- P63/mmc InGaO3(0001) on Fm-3m Li2Se(110): r²SCAN+rVV10 work of separation 1.49 J/m2, shortest interatomic distance across the interface 1.92 Å, interface dipole Δ 0.03 eV